Simulation summary

r2SCAN+rVV10 gives La6Sb3As2Te (C2/m) (remark: metallic, and in good metals electrons carry most of the heat) a ratio of bulk modulus to shear modulus of 1.71, a vl of 4.23 km s⁻¹, a transverse sound velocity of 2.42 km s⁻¹, a Debye-averaged speed of sound of 2.69 km s⁻¹, a Debye temperature θD of 251 K and a minimum lattice contribution to the thermal conductivity of 0.49 W/m·K.